## ZnCo₂Zr (space group Fm-3m, No. 225)
PET-OMat-S (machine-learned potential) results
ΔE_f: -0.28 eV/atom

## Y2B3C2 (space group Cmmm)
r²SCAN results
transition temperature T_c calculated with μ* set to 0.10: 6.0 K
transition temperature T_c calculated with μ* set to 0.16: 2.1 K

## Zr2TiPt4Sb4 (space group I-42m)
r²SCAN results
maximum polar-mode LO frequency ω_LO: 262 cm-1

## Bi₃SbSe₆ (space group P2₁/m, No. 11)
r2SCAN shifted to the HSE06 gap+SOC results
calculated E_onset − E_g: 0.07 eV
energy at which direct absorption first reaches 10 per micrometre: 1.31 eV
linear absorption coefficient (direct transitions, 589 nm): 39 per μm
η_max of an ideal 0.5 μm thick solar cell (direct transitions only): 27.9 %

## In₂Sc₅N₇ (space group C2/m, No. 12), C2/m chemical order, 38% hetero-pairs
GGA-PBEsol results
atomic volume: 11.6 Å³/atom

## Ga₂SiTe (space group I-42d, No. 122), temperature: 300, mass of: Te, mass: 209.0
Boltzmann equation in r2SCAN+rVV10, with Te's mass set to 209 results
relative coherence contribution to the lattice thermal conductivity at 300 K (BTE, r2SCAN, one element's mass changed): 1.00 %
r2SCAN BTE 4ph share of heat-carrying phonon scattering at T = 300 K with mass substitution on one element: 8.6 %
phonon MFP at 50% κ_L accumulation at 300 K from the r2SCAN BTE with the atomic mass of one element modified: 149.7 nm
r2SCAN phonon thermal conductivity in the a direction at 300 K from Boltzmann transport theory with one element's mass artificially altered: 10.37 W/(m K)
phonon thermal conductivity along the b axis at T = 300 K from r²SCAN Boltzmann transport calculations with the mass of one atomic species modified: 10.37 W/(m K)
r²SCAN Boltzmann transport lattice thermal conductivity κ_lat along c at 300 K with an artificial mass for one element: 9.00 W/(m K)

## Re (10-11) [P6₃/mmc] on a SeO₂ (100) [P4₂/mbc] substrate
r2SCAN+rVV10 results
minimum atom–atom distance between film and substrate: 1.90 angstrom
interfacial dipole: -0.994 eV

## Pd₄YAs₂ (space group Cmmm, No. 65)
r²SCAN results
real relative permittivity (n² − k²) at 633 nm: -1.4
imaginary part of the dielectric constant at a wavelength of 633 nm: 17

## GaRu₂CaP (space group I4mm, No. 107)
r²SCAN results
atomic volume: 17.0 Å³/atom

## ScZn on an α-Ga₂O₃ (0001) substrate
r²SCAN results
interface energy E_int: -5.06 J/m2

## C₄H₉N₅ (space group C2/c, No. 15), -1.5% biaxial strain parallel to (001)
optB88-vdW results
harmonic mean of the directional hole effective masses: 3.506 m₀
E_strained − E_unstrained: 0.525 meV per atom
half-trace of the in-plane stress tensor (compression negative): -0.712 GPa

## SrBaLi₂Sb₂ (space group P-3m1, No. 164)
HSE results
lowest ω_opt(Γ) (< 0 if imaginary): 71.06 cm-1